crystal	symmetry	method	result
Y6ZrO12	R-3	DFT-r2SCAN	unit cell volume (hexagonal axes, Z = 3) 786.0 Å³
η-carbide-type Ti4Ni2O	-	r2SCAN+D3	unit cell volume 1409 Å³; number of formula units Z 16
InScN2	P3m1	DFT-PBEsol	unit cell volume 59.13 Å³; number of formula units Z 1
CaWO4	I41/a	rVV10	unit cell volume 318.0 Å³; number of formula units Z 4
ZrTiNi4Si4	Cmmm	SCAN	unit cell volume (20 atoms) 260.6 Å³
Pt3Si	Pnma	PET-OMAD-S (machine-learned potential)	unit cell volume 232.9 Å³; number of formula units Z 4; volume per atom 14.55 Å³
CrFe2ZnN	P4/mmm	MACE-MPA-0 (machine-learned potential)	unit cell volume (Z = 1) 55.09 Å³
NiFeAl2S5	R3m	r2SCAN+rVV10	unit cell volume (hexagonal axes) 3661 Å³; number of atoms in the cell 216; volume per atom 16.95 Å³
cubic CsPbCl3	Pm-3m	PET-OMAD-S (machine-learned potential)	unit cell volume (Z = 1) 177.2 Å³
Cs2HfF6	Fm-3m	DFT-r2SCAN	unit cell volume 774.7 Å³; number of formula units Z 4; volume per atom 21.52 Å³
ZrNbAl6	Amm2	DFT-r2SCAN	unit cell volume (48 atoms) 785.0 Å³
Li3La2P3	R-3m	DFT-r2SCAN	unit cell volume (hexagonal axes) 490.6 Å³; number of atoms in the cell 24; volume per atom 20.44 Å³